First-principles data

| compound | space group | functional | remark | result |
|---|---|---|---|---|
| C8H10Se4 | P21 | rVV10 | - | unit cell volume (Z = 2) 542.6 Å³ |
| Co2Mg7O9 | C2/m | HSE06 hybrid DFT | - | unit cell volume 336.2 Å³; number of formula units Z 2; volume per atom 9.340 Å³ |
| ClCr2N | P3m1 | RPBE | doubtful | unit cell volume (4 atoms) 54.13 Å³ |
| MgO16P4Si2Zn | C2/m | SevenNet-0 (machine-learned potential) | - | unit cell volume 506.2 Å³; number of atoms in the cell 48 |
| Ge2Mg | R-3m | PET-MAD-S 1.6 (machine-learned potential) | - | unit cell volume (hexagonal axes) 183.6 Å³; number of atoms in the cell 9 |
| AlLa2O6Sc | R-3 | r2SCAN meta-GGA | - | unit cell volume (hexagonal axes, 30 atoms) 361.8 Å³ |
| AlPtTi6 | Pm-3 | DFT (PBEsol) | - | unit cell volume (8 atoms) 126.0 Å³; volume per atom 15.75 Å³ |
| Ti2BP | P63/mmc | revTPSS | - | unit cell volume (Z = 2) 105.5 Å³; volume per atom 13.19 Å³ |
| Co12MnV13 | R-3m | DFT (PBE) | - | unit cell volume (hexagonal axes, Z = 3) 923.5 Å³ |
| B3KS5 | P1 | HSE06 hybrid DFT | - | unit cell volume 191.9 Å³; number of atoms in the cell 9 |
| W3MoO12 | Pmm2 | PET-MAD-S 1.6 (machine-learned potential) | - | unit cell volume 223.6 Å³; number of formula units Z 1; volume per atom 13.98 Å³ |
| CdI2-type palladium ditelluride | - | MACE-MPA-0 (machine-learned potential) | - | unit cell volume 76.23 Å³; number of atoms in the cell 3 |
| magnesium selenide (MgSe) | P4/nmm | r2SCAN+rVV10 | - | unit cell volume (4 atoms) 95.08 Å³ |
| VAg | P4/nmm | PET-OMat-S (machine-learned potential) | - | unit cell volume 62.17 Å³; number of atoms in the cell 4 |
| CaLaCu2Si4 | Amm2 | PET-OMat-S (machine-learned potential) | - | unit cell volume (16 atoms) 292.9 Å³ |
| BIn5N6 | R3 | r2SCAN meta-GGA | - | unit cell volume (hexagonal axes, 36 atoms) 484.1 Å³ |